DFT results

| Compound | Space group | Functional | Result |
|---|---|---|---|
| rhombohedral CuPdSr₂ | R3m | r2SCAN+D3(BJ) | volume of the unit cell (hexagonal axes) 376.9 Å³; number of formula units Z 3; volume per atom 31.41 Å³ |
| hexagonal Ti₆SiC₂ | P6̄ | DFT (PBEsol) | volume of the unit cell 112.8 Å³; number of atoms in the cell 9; volume per atom 12.54 Å³ |